DFT results

According to r2SCAN+rVV10 with HSE06 band edges, a scandium trialuminide (111)/barium fluoride (111) stack (remark: this method failed a lab check: a barrier's change between two metals on one substrate) has an electron barrier height of 2.26 eV and a hole barrier height of 6.57 eV.

At the r2SCAN with HSE06 band edges level, the ZrIr2/zinc oxide (10-10) interface (remark: this method failed its lab check) shows an electron barrier height of -0.46 eV and a hole barrier height of 2.96 eV.

According to r2SCAN+rVV10 with HSE06 band edges, a copper(110)/rhombohedral indium monoselenide (0001) stack, lattice match 2 (remark: this method failed a lab check: a barrier's change between two metals on one substrate) has an electron barrier height of -0.223 eV and a hole barrier height of 1.35 eV.

At the r2SCAN meta-GGA level, Pt/β-Ga2O3 junction, Pt(110) on β-Ga2O3(100), with Zr_Ga at the interface (1.89 × 10¹⁴ atoms per square centimeter) (remark: a lone dopant may differ; an idealized interface; this method failed its lab check on Si and Ge) shows a barrier height for electrons (Φ_B,n) of 0.63 eV and a p-type Schottky barrier height of 2.39 eV.